{"compound": "tetragonal Cu2CoMnTe4", "space_group": "P-42m", "method": "PET-OMat-S (machine-learned potential)", "unit cell volume [Å³]": 195.3, "number of formula units Z": 1}
{"compound": "L12 CuPt3", "space_group": "Pm-3m", "method": "DFT (PBEsol)", "unit cell volume (Z = 1) [Å³]": 56.72, "volume per atom [Å³]": 14.18}
{"compound": "C5H4F2OS2", "space_group": "C2/c", "method": "rVV10", "unit cell volume [Å³]": 705.2, "number of formula units Z": 4}
{"compound": "monoclinic AgIrSr4", "space_group": "C2/c", "method": "DFT (r2SCAN)", "unit cell volume [Å³]": 840.5, "number of atoms in the cell": 24}
{"compound": "Pb2SSe", "space_group": "R3m", "method": "DFT (LDA)", "unit cell volume (hexagonal axes) [Å³]": 316.0, "number of formula units Z": 3}
{"compound": "orthorhombic ordered Mg2.5Zn0.5N2", "space_group": "Pmmn", "method": "hybrid DFT (HSE06)", "unit cell volume [Å³]": 242.6, "number of atoms in the cell": 20}
{"compound": "orthorhombic NbTa2N3", "space_group": "Amm2", "method": "optB86b-vdW", "unit cell volume [Å³]": 130.7, "number of atoms in the cell": 12}
{"compound": "YAgCuPb", "space_group": "F-43m", "method": "DFT (PBEsol)", "unit cell volume (16 atoms) [Å³]": 322.0}